Simulation summary

[DFT-r2SCAN] O as an interstitial at the interface of TiSi(001) on Si(111), 0.49×10¹⁴ per cm² (remark: an idealized interface; this method failed its lab check): change in n-type Schottky barrier height (doped − undoped) = -0.02 eV
[DFT-r2SCAN] Si_Ga at the Au(001)/β-Ga2O3(100) interface, 2.83×10¹⁴ atoms/cm² (remark: the Fermi level reaches a band edge; a lone dopant may differ; an idealized interface; this method failed its lab check on Si and Ge): change in n-type Schottky barrier height (doped − undoped) = -0.25 eV
[DFT-r2SCAN] H interstitial at the CoSi2(001)/Si(001) interface with half an atomic plane of Co, 1.69×10¹⁴ atoms/cm² (remark: an idealized interface; this method failed its lab check): change in n-type Schottky barrier height (doped − undoped) = -0.04 eV